InGa2Sn2 (I4/mmm) by r²SCAN → density of states at the Fermi energy including spin-orbit interaction 0.34 per eV per atom
rock-salt hafnium monocarbide by r²SCAN → density of states at the Fermi energy including spin-orbit interaction 0.12 per eV per atom, spin-orbit-corrected cohesive energy E_coh 7.91 eV per atom; vs measured: cohesive energy = 8.05 eV per atom (cubic, atomization energy from thermochemical data at 298 K)
La2MgIr2 (P4/mbm) by r²SCAN → density of states at the Fermi energy including spin-orbit interaction 0.22 per eV per atom, spin-orbit-corrected cohesive energy E_coh 5.01 eV per atom
Ti2MnIr2ZnAl2 (P-4m2) by r²SCAN → density of states at the Fermi energy including spin-orbit interaction 0.32 per eV per atom, spin-orbit-corrected cohesive energy E_coh 4.99 eV per atom